Simulation summary

rhombohedral HgB2GeO6 (R-3) (-2.25% equibiaxial strain in (11-20), other strain components zero) was studied in HSE06+BSE, where its electron–hole binding energy of the lowest direct excitonic state equals 0.577 eV and its index of refraction n at a wavelength of 589 nm accounting for electron-hole attraction equals 1.965.
Within r2SCAN+rVV10 shifted to the HSE06 gap, BiInS3 (Ama2) is found to have a long-wavelength limit of the optical refractive index n∞ of 2.94, an optical permittivity ε_opt of 8.65, a n(589 nm) of 3.32, a Δn(λ → ∞) of 0.102, a birefringence at a wavelength of 589 nm of 0.170 and an absorption threshold for vertical transitions at α = 1 μm⁻¹ of 2.41 eV.
Within r2SCAN meta-GGA, USeTe (Pnma) is found to have a magnetic moment per atom of 0.7 μB per atom. When it is measured, the saturation moment per atom is 0.3 μB (PbCl2 type).
monolayer PtS2 on Ag(100) was studied in r2SCAN+rVV10, where its unrelaxed work of separation W_sep equals 0.882 J/m², its interfacial separation d_int equals 2.43 angstrom, its contact work function equals 4.34 eV and its sheet-induced vacuum level shift equals 0.706 eV.
Within PET-OMat-S+D3(BJ) (machine-learned potential), trigonal SnHfSSe3 (P3m1) is found to have a softest optical mode frequency at q = 0 (negative if unstable) of 26.79 cm⁻¹.
triclinic C11H10ClN3O (P-1) was studied in r2SCAN+rVV10, where its 2p orbital population per C atom (occupied states) equals 2.8, its occupied C 2p band center relative to the valence band maximum equals -4.71 eV, its 1s orbital population per H atom (occupied states) equals 0.7, its occupied H 1s band center relative to the valence band maximum equals -4.98 eV, its 2p orbital population per O atom (occupied states) equals 4.6 and its occupied O 2p band center relative to the valence band maximum equals -2.91 eV.
Within r2SCAN meta-GGA, monoclinic SnAu4Ge2 (C2/m) is found to have a distance between the nearest gold and germanium atoms of 2.45 angstrom and a distance between the nearest gold and tin atoms of 2.80 angstrom.
tetragonal SnLa2Ca (P4/mmm) was studied in r2SCAN meta-GGA, where its DOS at the Fermi level equals 1.01 per eV per atom.
monoclinic Au5Ag6Mg (C2/m) was studied in r2SCAN meta-GGA, where its CIELAB lightness L* equals 94, its CIELAB red-green coordinate a* equals -7, its b* (CIELAB color) equals 25 and its CIELAB chroma C* equals 26.
Within r2SCAN + spin-orbit coupling, electron transport in cubic Sc2GeSe4 (Fd-3m) (remark: The undoped crystal's own electrons and holes change the coefficient by 10 μV/K or more up to 10¹⁸ per cm³ at 600 K and up to 10¹⁹ at 900 K, and the second set's often at heavier doping and lower temperature too. Those values, of which some even have their sign reversed, hang on the gap, and on giving electrons and holes the same relaxation time. r2SCAN usually makes a gap too narrow. HSE06 gives these bands a gap of 1.19 eV) is found to have a highest power factor normalised by the relaxation time at 300 K of 32 ×10¹⁰ W/(m K² s), a highest power factor normalised by the relaxation time at 600 K of 59 ×10¹⁰ W/(m K² s) and a highest power factor normalised by the relaxation time at 900 K of 72 ×10¹⁰ W/(m K² s).
orthorhombic SbSe2 (Cmc21) was studied in HSE06 hybrid DFT, where its theoretical band gap Eg equals 0.8 eV.
orthorhombic Ag3AsSe4 (Pmn21) was studied in HSE06 hybrid DFT, where its theoretical band gap Eg equals 0.9 eV.
Li8AuIn2 (R-3m) was studied in r2SCAN meta-GGA, where its visible light transmission (VLT) through a 10 nm film equals 52 %, its spectral extent of optical hyperbolicity equals 0.00 eV and its interband ε2 averaged over 800–2500 nm equals 38.
tetragonal ordered AuNiAs0.5P0.5 (P4mm) was studied in GGA-PBEsol, where its softest optical mode frequency at q = 0 (negative if unstable) equals 41.60 cm⁻¹.
orthorhombic Sn2InMgSe5 (Cmc21) was studied in r2SCAN+rVV10, where its absolute value of eQV_zz/h at the indium nucleus equals 134 MHz and its max. NQR freq. (In) equals 22.0 MHz.
Within TASK, PbPO2Br (I4mm) is found to have an effective mass of electrons of 0.77 m₀.